Computed values

* NiAl(110) on GaP(110): r2SCAN+rVV10 shortest interatomic distance across the interface 2.22 Å, interface dipole (ID) 0.30 eV
* CaBr4 (P-1): r2SCAN+rVV10 shifted to the HSE06 gap direct optical absorption onset E_onset at 10 μm⁻¹ 3.24 eV, direct absorption coefficient at 589 nm 0.00 per μm, maximum theoretical PV efficiency for a 0.5-micrometer-thick absorber (direct absorption only) 3.6 %